First-principles data

| crystal | symmetry | functional | electronic heat capacity coefficient γ [mJ/(mol K²)] | expt. |
|---|---|---|---|---|
| hexagonal TiC | P-6m2 | PBEsol+DMFT | 0.582 | TiC (B1 (NaCl type), Fm-3m): Sommerfeld coefficient = 0.51 mJ/(mol K²) |